Computed values

monoclinic TlAgInBr5 (space group C2/c, monoclinic) by r²SCAN+rVV10 → occupied In 5s band center relative to the valence band maximum -6.96 eV, 5p orbital population per In atom (occupied states) 1.4, 4p orbital population per Br atom (occupied states) 5.4, occupied Br 4p band center relative to the valence band maximum -2.56 eV
orthorhombic K2PbI4 (space group Cmmm, orthorhombic) by r²SCAN+rVV10 → occupied I 5p band center relative to the valence band maximum -1.04 eV